With r²SCAN, we obtain for tetragonal Sr₂IrCuN (space group #123) a permittivity at 633 nm (ε1) of -5.4 and a permittivity at 633 nm (ε2) of 14.
Calculations on orthorhombic Pd₃Ag₃Au₂ (space group #71) with r²SCAN yield a permittivity at 633 nm (ε1) of -7.8 and a permittivity at 633 nm (ε2) of 15.